DFT results

Formula	Space group	System	Functional	Remark	Result
RhAs₃	Im-3	-	BLYP	-	isotropic shear modulus 65.7 GPa; isotropic Young's modulus 160 GPa; isotropic Poisson's ratio 0.220; elastic constant C11 188 GPa; elastic constant C12 48.8 GPa; elastic constant C13 48.8 GPa
La₄CoAg₂	C2/m	at 6 gigapascals	GGA-PBEsol	-	lattice constant a 11.14 Å; lattice constant b 4.989 Å; lattice constant c 6.229 Å; density 8.534 g/cm³; mean distance to the nearest neighbour 2.640 Å; shortest distance from Co to its first shell of neighbours 2.514 Å
RhCu₈	I4/mmm	-	r²SCAN	-	reflectance (450 nm) 59 %; reflectance (550 nm) 63 %; reflectance (633 nm) 67 %; reflectance (650 nm) 68 %
Ti3GeO8	C222	-	HSE06, on the structure from r2SCAN	-	electronic permittivity in HSE06 4.85
Sc₇Rh₂Se₂	Imm2	(010) facet, 21.0 Å thick layer	r²SCAN	-	mean distance to the nearest neighbour 2.664 Å; distance between the film's outermost nuclei 19.50 Å; shortest distance between two atoms 2.512 Å
GaN	-	(V(N)–B(Ga)) defect complex	HSE	-	metastable transition level above valence band (+3/+2) 0.87 eV; metastable transition level below conduction band (+3/+2) 2.33 eV; metastable transition level above valence band (+2/+1) 0.61 eV; metastable transition level below conduction band (+2/+1) 2.59 eV
La₂MgNiO₆	R-3	Al(Mg)	r2SCAN with HSE06 band edges	further charges may be stable	zero phonon line (hole capture at charge 0) 2.08 eV; relaxation energy (hole capture at charge 0) 0.57 eV; mean phonon energy (hole capture at charge 0) 60 meV; lower bound on the Huang Rhys factor (hole capture at charge 0) 9.5; classical barrier to nonradiative capture (hole capture at charge 0) 0.99 eV; emission peak if radiative (hole capture at charge 0) 1.51 eV
Cr(BF₄)F	C2/c	-	r2SCAN+U	-	density 2.73 g/cm³; energy above competing phases -4 meV/atom